{"formula": "ytterbium (Yb)", "sg": "Fm-3m", "expt.": "a = 5.46 Å (fcc, 298 K)", "xc": "r2SCAN+D4", "lattice parameter a [angstrom]": 5.177}